First-principles data

With PBEsol, we obtain for ordered Hf1.5Ti0.5AlC (No. 156) a DOS within ~0.2 eV of E_F of 0.305 states/eV per atom, a G_H of 112.1 GPa, a Young's modulus (Voigt–Reuss–Hill average) of 266.5 GPa, a single-crystal elastic constant C11 of 305.0 GPa, a single-crystal elastic constant C12 of 65.81 GPa and a single-crystal elastic constant C13 of 68.81 GPa.
With PBEsol, we obtain for the (100) face of SrRuIrSi2 (No. 119) (thickness t = 8.3 Å) a DOS within ~0.2 eV of E_F of 0.615 states/eV per atom.